{"compound": "RhSeBr", "space_group": "C2/m", "method": "r2SCAN meta-GGA", "r2SCAN band gap before spin-orbit correction [eV]": 0.91}
{"compound": "Y3ONS2", "space_group": "C2/m", "system": "antisite oxygen on the sulfur sublattice, site 4i at 0.22 0 0.15", "method": "r²SCAN with HSE06 band edges", "luminescence band width at 300 K for capture of an electron by the defect with charge +1 [eV]": 0.47}
{"compound": "CaAgSF", "space_group": "P4/nmm", "method": "r2SCAN meta-GGA", "energy separation between the two highest valence bands [eV]": 0.00}
{"compound": "CuNpSe2", "space_group": "P21/c", "method": "r²SCAN shifted to the HSE06 gap", "computed energy difference ΔE (absorption onset minus band gap) [eV]": 0.30, "direct-transition absorption onset at α = 10 × 10⁴ cm⁻¹ [eV]": 1.86, "direct optical absorption coefficient α at λ = 589 nm [per μm]": 21, "photovoltaic efficiency limit of a 0.5 μm film from direct optical transitions [%]": 25.2}
{"compound": "Te3Se4", "space_group": "C2/m", "system": "holes", "method": "r²SCAN with spin–orbit coupling", "remark": "The undoped crystal's own electrons and holes change the coefficient by 10 μV/K or more up to 10²¹ per cm³ at 300 K, up to 10²¹ at 600 K and up to 10²¹ at 900 K, and the second set's often at heavier doping and lower temperature too. Those values, of which some even have their sign reversed, hang on the overlap, and on giving electrons and holes the same relaxation time. r2SCAN can close a real gap. HSE06 gives these bands no gap", "600 K Seebeck coefficient when doped to 1e+18 carriers per cubic centimeter [μV K⁻¹]": 4, "600 K Seebeck coefficient when doped to 1e+19 carriers per cubic centimeter [μV K⁻¹]": 4, "600 K Seebeck coefficient when doped to 1e+20 carriers per cubic centimeter [μV K⁻¹]": 2, "600 K Seebeck coefficient when doped to 1e+21 carriers per cubic centimeter [μV K⁻¹]": -3}
{"compound": "KBa4Cl10", "space_group": "C2/m", "method": "r²SCAN+rVV10", "convex hull distance ΔE_hull [meV/atom]": 67, "cohesive energy [eV per atom]": 4.21, "mass density [g/cm^3]": 3.27}
{"compound": "Na2LaBiSe2S2", "space_group": "P2/m", "method": "r²SCAN+D4", "remark": "doubtful: it includes the strain energy of another functional's geometry", "heat of formation [eV per atom]": -1.48}
{"compound": "Na2AgPdO4", "space_group": "P2/m", "method": "r2SCAN meta-GGA", "density of states effective mass for electrons [mₑ]": 5.7, "effective density of states in the conduction band at 300 K [cm^-3]": 3.4e+20, "energy separation to the next conduction band of the same spin [eV]": 0.14, "valence-band hole effective mass [mₑ]": 4.8, "mdh* [mₑ]": 7.1, "effective DOS Nv (T = 300 K) [cm^-3]": 4.7e+20}
{"compound": "Eu3NbO6", "space_group": "P21/c", "method": "r2SCAN meta-GGA", "magnetisation μ0M [T]": 1.63}
{"compound": "Y2MgAl", "space_group": "P4/mmm", "method": "HSE06 hybrid DFT", "Debye temperature ΘD from the average sound velocity [K]": 352.8}
{"compound": "Ni2Cu2Al3", "space_group": "I4mm", "system": "-2.4% biaxial strain in the (001) plane", "method": "r²SCAN+rVV10", "electronic DOS in a window of about ±0.2 eV centered on the Fermi energy [states/eV per atom]": 0.305, "ΔE vs. the undeformed cell [meV/atom]": 5.454, "mean in-plane normal stress in the tension-positive convention [GPa]": -3.225}
{"compound": "I41/amd YPO4(100) grown on R-3m RbHoS2(0001)", "method": "r²SCAN+rVV10", "work of separation [J/m2]": 0.184, "shortest interfacial contact distance [Å]": 3.00, "interface dipole (ID) [eV]": 0.434}
{"compound": "Fe3Al3Si", "space_group": "R-3m", "method": "DFT (PBEsol)", "C33 [GPa]": 321.2, "C44 [GPa]": 106.0, "Poisson's ratio (Voigt–Reuss–Hill average)": 0.240, "polycrystalline P-wave velocity [km s⁻¹]": 7.866, "vt (polycrystal) [km s⁻¹]": 4.600, "Debye temperature ΘD from the average sound velocity [K]": 656.4}
{"compound": "amorphous Al78Ti22 oxide", "method": "r2SCAN meta-GGA", "remark": "a learned potential made the glass", "total dielectric constant (electronic + ionic)": 11.802}
{"compound": "PrPdSn", "space_group": "Pnma", "system": "119Sn Mössbauer resonance", "method": "r2SCAN meta-GGA", "δ(Sn) relative to CaSnO3 or SnO2 [mm/s]": 1.76, "ΔEQ(Sn) [mm/s]": -0.77, "Vzz(Sn) [×10²¹ V/m²]": 9.28, "asymmetry parameter of the electric field gradient at Sn": 0.09}
{"compound": "stannite Cu2CdSnTe4", "method": "r²SCAN+rVV10 with HSE06 band edges", "p-type limit of EF − EV [eV]": -0.05, "depth of the n-type pinning level below EC [eV]": 0.28}
{"compound": "Rb2PdI2Br4", "space_group": "I4/mmm", "system": "CB electrons", "method": "HSE06 with spin–orbit coupling", "peak thermoelectric power factor per relaxation time at 300 K for a thermopower magnitude of 100 μV/K or more [×10¹⁰ W/(m K² s)]": 9.2}
{"compound": "CaAg4Sn12", "space_group": "Im-3", "method": "r2SCAN meta-GGA", "plasma energy ħω_p [eV]": 3.03, "Fermi-surface rms average of vF [×10⁵ m/s]": 4.81, "resistivity–mean free path product (ρλ) [×10⁻¹⁶ Ω m²]": 28.1}
{"compound": "ZnAl4O7", "space_group": "C2/c", "system": "neutral oxygen monovacancy (site 2 of 4), 48-atom cell, from the pure elements", "method": "MACE-MPA-0 (machine-learned potential)", "defect formation enthalpy ΔHf [eV]": 6.36}
{"compound": "LaGaTiO5", "space_group": "C2/c", "method": "r2SCAN meta-GGA", "remark": "has imaginary modes", "most imaginary phonon frequency [cm-1]": -27, "largest phonon frequency in the Brillouin zone [cm-1]": 823}
{"compound": "Mg16GaAl12", "space_group": "Cm", "method": "r2SCAN meta-GGA", "heat of formation [eV per atom]": -0.02}
{"compound": "LaIr2B2C", "space_group": "I4/mmm", "method": "r²SCAN+SOC", "electronic DOS in a window of about ±0.2 eV centered on the Fermi energy [states/eV per atom]": 0.384}
{"compound": "K6MgCl8", "space_group": "Fm-3m", "method": "HSE06 hybrid DFT", "computed band gap [eV]": 6.26}
{"compound": "Ca3Mn2Si4O14", "space_group": "C2/c", "method": "r²SCAN+U", "rms displacement of Ca along the a axis at 298 K [Å]": 0.113, "Ca rms displacement from equilibrium along b, ⟨u_b²⟩^(1/2), at 298 K [Å]": 0.093, "u_rms of Ca along c at 298 K [Å]": 0.088, "rms displacement of Mn along the a axis at 298 K [Å]": 0.068, "Mn rms displacement from equilibrium along b, ⟨u_b²⟩^(1/2), at 298 K [Å]": 0.075, "u_rms of Mn along c at 298 K [Å]": 0.068}